According to r2SCAN+rVV10, (H6IO6)(HSO4) (space group P-1) has a main component Vzz of the EFG tensor at S of 4.52 ×10²¹ V/m², an asymmetry parameter of the electric field gradient at S of 0.57, an absolute value of eQV_zz/h at the sulfur nucleus of 7.58 MHz and a highest S NQR frequency of 3.99 MHz.

According to r2SCAN+U, MgNiF₅ (space group #15) has a main component Vzz of the EFG tensor at Mg of 1.65 ×10²¹ V/m², an asymmetry parameter of the electric field gradient at Mg of 0.38, an absolute value of eQV_zz/h at the magnesium nucleus of 7.95 MHz, a highest Mg NQR frequency of 2.32 MHz, a main component Vzz of the EFG tensor at Ni of -11.7 ×10²¹ V/m² and an asymmetry parameter of the electric field gradient at Ni of 0.23.

According to DFT (r2SCAN), NaAg₃S₂ (space group #227) has a main component Vzz of the EFG tensor at S of 2.40 ×10²¹ V/m², an asymmetry parameter of the electric field gradient at S of 0.00, an absolute value of eQV_zz/h at the sulfur nucleus of 4.03 MHz and a highest S NQR frequency of 2.02 MHz.

At the DFT (r2SCAN) level, Sr₂Cu₂Ag (space group #71) shows a main component Vzz of the EFG tensor at Sr of 3.59 ×10²¹ V/m², an asymmetry parameter of the electric field gradient at Sr of 0.85, an absolute value of eQV_zz/h at the strontium nucleus of 26.4 MHz, a highest Sr NQR frequency of 4.14 MHz, a main component Vzz of the EFG tensor at Cu of 5.21 ×10²¹ V/m² and an asymmetry parameter of the electric field gradient at Cu of 0.43.

According to DFT (r2SCAN), La3Bi5O12 (space group I-43m) has a main component Vzz of the EFG tensor at La of -14.0 ×10²¹ V/m², an asymmetry parameter of the electric field gradient at La of 0.00, an absolute value of eQV_zz/h at the lanthanum nucleus of 69.5 MHz and a highest La NQR frequency of 14.9 MHz.

According to DFT (r2SCAN), Sr₂Ag₃Al₄Sn (space group #115) has a main component Vzz of the EFG tensor at Sr of 3.15 ×10²¹ V/m², an asymmetry parameter of the electric field gradient at Sr of 0.62, an absolute value of eQV_zz/h at the strontium nucleus of 23.3 MHz, a highest Sr NQR frequency of 3.75 MHz, a main component Vzz of the EFG tensor at Sn of -10.2 ×10²¹ V/m² and an asymmetry parameter of the electric field gradient at Sn of 0.00.

According to r2SCAN+rVV10, K4PH (space group C2/c) has a main component Vzz of the EFG tensor at P of 2.52 ×10²¹ V/m², an asymmetry parameter of the electric field gradient at P of 0.34, a main component Vzz of the EFG tensor at H of 0.02 ×10²¹ V/m², an asymmetry parameter of the electric field gradient at H of 0.95, an absolute value of eQV_zz/h at the hydrogen nucleus of 0.0014 MHz and a highest H NQR frequency of 0.0014 MHz.

According to r2SCAN+rVV10, C₂H₈AgN₂O₄Re (space group #2) has a main component Vzz of the EFG tensor at Ag of -27.8 ×10²¹ V/m², an asymmetry parameter of the electric field gradient at Ag of 0.22, a main component Vzz of the EFG tensor at Re of -3.65 ×10²¹ V/m², an asymmetry parameter of the electric field gradient at Re of 0.50, an absolute value of eQV_zz/h at the rhenium nucleus of 171 MHz and a highest Re NQR frequency of 49.1 MHz.